compound, symmetry, functional, remark, result
tetragonal LaPdGa6, No. 123, SevenNet-l3i5 (machine-learned potential), -, unit cell volume (8 atoms) 156.7 Å³
In2Ga2AlP5, R3m, r²SCAN+D3(BJ)+SOC, -, unit cell volume (hexagonal axes) 664.5 Å³; number of formula units Z 3
monoclinic WMo2S6, No. 8, PBE+D3(BJ), -, unit cell volume (18 atoms) 310.3 Å³; volume per atom 17.24 Å³
trigonal InRu2O6, No. 164, r²SCAN, -, unit cell volume (27 atoms) 325.6 Å³
orthorhombic AlSiCN, No. 31, r²SCAN, -, unit cell volume (Z = 2) 83.04 Å³; volume per atom 10.38 Å³
fluorite-type PtAl2, Fm-3m, PW91, -, unit cell volume (Z = 4) 213.8 Å³
hexagonal K2CdZnBi2, No. 187, r²SCAN, -, unit cell volume 213.8 Å³; number of formula units Z 1
cubic NiAg2Al, No. 216, GGA-PBEsol, -, unit cell volume 231.4 Å³; number of atoms in the cell 16
TiAgCuSn, F-43m, SCAN, -, unit cell volume 264.9 Å³; number of formula units Z 4
tetragonal YCoRuGe2, No. 119, MACE-MPA-0 (machine-learned potential), -, unit cell volume 170.7 Å³; number of atoms in the cell 10
orthorhombic ordered SrNi2Mg1.5Zn1.5, No. 65, HSE, -, unit cell volume (24 atoms) 445.6 Å³
CsRbHCl, R3m, GGA-PBEsol, -, "unit cell volume (hexagonal axes, 12 atoms) 401.0 Å³"
trigonal Mo3AlNi2, No. 156, r²SCAN, -, unit cell volume 83.57 Å³; number of formula units Z 1
rhombohedral CuNbSe3, No. 148, LDA, -, unit cell volume (hexagonal axes) 579.4 Å³; number of atoms in the cell 30
rhombohedral In4GaP4As, No. 160, GFN1-xTB (tight binding), -, unit cell volume (hexagonal axes) 774.1 Å³; number of formula units Z 3
cubic RuZnGaAl, No. 216, GGA-PBEsol, -, unit cell volume 220.7 Å³; number of formula units Z 4; volume per atom 13.80 Å³
tetragonal CsY3Ru8Ge4Si2As2, No. 99, r²SCAN, -, unit cell volume 384.8 Å³; number of formula units Z 1; volume per atom 19.24 Å³
tetragonal YAu4Ag2, No. 139, PET-MAD-S 1.6 (machine-learned potential), -, unit cell volume 272.9 Å³; number of formula units Z 2
Co2Pd6Ni, Fmmm, r²SCAN, -, unit cell volume 497.1 Å³; number of atoms in the cell 36
cubic NbAl, No. 227, SevenNet-0 (machine-learned potential), -, unit cell volume 281.8 Å³; number of atoms in the cell 16; volume per atom 17.61 Å³
triclinic Al2Ga2PAs2Sb, No. 1, HSE, -, unit cell volume 189.6 Å³; number of formula units Z 1; volume per atom 23.70 Å³
trigonal Pd3AgCu2, No. 164, HSE, -, unit cell volume 86.87 Å³; number of atoms in the cell 6
tetragonal Ni2AlO4, No. 141, PET-OMat-S (machine-learned potential), not the ground state; doubtful, unit cell volume (28 atoms) 275.2 Å³
monoclinic CoPdSi2, No. 4, GGA-PBEsol, -, unit cell volume (8 atoms) 97.43 Å³; volume per atom 12.18 Å³